Within BLYP, a two-dimensional (2D) nanosheet of CdBr2 (in-plane uniaxial ε = -1%, ⊥ shortest lattice translation) is found to have an electron affinity of 4.2 eV.